{"formula": "a-SnInAlOx (Sn:In:Al = 65:26:9)", "xc": "r²SCAN+rVV10", "remark": "a learned potential made the glass", "constant-volume specific heat (harmonic approximation, 500 K) [J/g·K]": 0.453, "constant-volume specific heat (harmonic approximation, 600 K) [J/g·K]": 0.468}
{"formula": "a-Si0.289C0.373N0.337:H (17 at.% H, density 2.571 g/cm³)", "xc": "r²SCAN+rVV10", "remark": "a learned potential made the glass", "constant-volume specific heat (harmonic approximation, 100 K) [J/g·K]": 0.180, "constant-volume specific heat (harmonic approximation, 150 K) [J/g·K]": 0.345, "constant-volume specific heat (harmonic approximation, 200 K) [J/g·K]": 0.506, "constant-volume specific heat (harmonic approximation, 250 K) [J/g·K]": 0.654, "constant-volume specific heat (harmonic approximation, 300 K) [J/g·K]": 0.785, "constant-volume specific heat (harmonic approximation, 400 K) [J/g·K]": 0.996}
{"formula": "amorphous B32Ti30Ta23W15", "xc": "r²SCAN", "remark": "a learned potential made the glass", "constant-volume specific heat (harmonic approximation, 500 K) [J/g·K]": 0.265, "constant-volume specific heat (harmonic approximation, 600 K) [J/g·K]": 0.271}
{"formula": "a-B–C–N (26 at.% B, 48 at.% C and 26 at.% N, density 2.574 g/cm³)", "xc": "r²SCAN+rVV10", "remark": "a learned potential made the glass", "constant-volume specific heat (harmonic approximation, 500 K) [J/g·K]": 1.29, "constant-volume specific heat (harmonic approximation, 600 K) [J/g·K]": 1.45}
{"formula": "amorphous Ge31As25Sb13Te31", "xc": "r²SCAN+rVV10", "remark": "a learned potential made the glass", "constant-volume specific heat (harmonic approximation, 100 K) [J/g·K]": 0.191, "constant-volume specific heat (harmonic approximation, 150 K) [J/g·K]": 0.223, "constant-volume specific heat (harmonic approximation, 200 K) [J/g·K]": 0.237, "constant-volume specific heat (harmonic approximation, 250 K) [J/g·K]": 0.244, "constant-volume specific heat (harmonic approximation, 300 K) [J/g·K]": 0.248, "constant-volume specific heat (harmonic approximation, 400 K) [J/g·K]": 0.252}
{"formula": "amorphous hafnium titanium oxide (Ti/(Hf+Ti) = 0.39)", "xc": "r²SCAN+rVV10", "remark": "a learned potential made the glass", "constant-volume specific heat (harmonic approximation, 500 K) [J/g·K]": 0.415, "constant-volume specific heat (harmonic approximation, 600 K) [J/g·K]": 0.430}
{"formula": "amorphous Sn31Zn30Mg24Ga15 oxide", "xc": "r²SCAN+rVV10", "remark": "a learned potential made the glass", "constant-volume specific heat (harmonic approximation, 100 K) [J/g·K]": 0.198, "constant-volume specific heat (harmonic approximation, 150 K) [J/g·K]": 0.299, "constant-volume specific heat (harmonic approximation, 200 K) [J/g·K]": 0.378, "constant-volume specific heat (harmonic approximation, 250 K) [J/g·K]": 0.437, "constant-volume specific heat (harmonic approximation, 300 K) [J/g·K]": 0.479, "constant-volume specific heat (harmonic approximation, 400 K) [J/g·K]": 0.533}
{"formula": "amorphous C65B28H7 at 3.063 g/cm³", "xc": "r²SCAN+rVV10", "remark": "a learned potential made the glass; the glass is under strong stress", "constant-volume specific heat (harmonic approximation, 100 K) [J/g·K]": 0.0753, "constant-volume specific heat (harmonic approximation, 150 K) [J/g·K]": 0.208, "constant-volume specific heat (harmonic approximation, 200 K) [J/g·K]": 0.380, "constant-volume specific heat (harmonic approximation, 250 K) [J/g·K]": 0.568, "constant-volume specific heat (harmonic approximation, 300 K) [J/g·K]": 0.756, "constant-volume specific heat (harmonic approximation, 400 K) [J/g·K]": 1.09}
{"formula": "a-AlHfSiOx (Al:Hf:Si = 76:15:9)", "xc": "r²SCAN+rVV10", "remark": "a learned potential made the glass", "constant-volume specific heat (harmonic approximation, 100 K) [J/g·K]": 0.175, "constant-volume specific heat (harmonic approximation, 150 K) [J/g·K]": 0.298, "constant-volume specific heat (harmonic approximation, 200 K) [J/g·K]": 0.407, "constant-volume specific heat (harmonic approximation, 250 K) [J/g·K]": 0.496, "constant-volume specific heat (harmonic approximation, 300 K) [J/g·K]": 0.566, "constant-volume specific heat (harmonic approximation, 400 K) [J/g·K]": 0.662}
{"formula": "amorphous Ge13Te52S35", "xc": "r²SCAN+rVV10", "remark": "a learned potential made the glass", "constant-volume specific heat (harmonic approximation, 100 K) [J/g·K]": 0.197, "constant-volume specific heat (harmonic approximation, 150 K) [J/g·K]": 0.231, "constant-volume specific heat (harmonic approximation, 200 K) [J/g·K]": 0.250, "constant-volume specific heat (harmonic approximation, 250 K) [J/g·K]": 0.261, "constant-volume specific heat (harmonic approximation, 300 K) [J/g·K]": 0.268, "constant-volume specific heat (harmonic approximation, 400 K) [J/g·K]": 0.276}
{"formula": "a-Si-Al-O-N (cation ratio Si:Al = 64:36, N/(N+O) = 0.52)", "xc": "r²SCAN+rVV10", "remark": "a learned potential made the glass", "constant-volume specific heat (harmonic approximation, 500 K) [J/g·K]": 0.977, "constant-volume specific heat (harmonic approximation, 600 K) [J/g·K]": 1.04}
{"formula": "amorphous Lu50Ta50 oxide", "xc": "r²SCAN+rVV10", "remark": "a learned potential made the glass", "constant-volume specific heat (harmonic approximation, 500 K) [J/g·K]": 0.318, "constant-volume specific heat (harmonic approximation, 600 K) [J/g·K]": 0.329}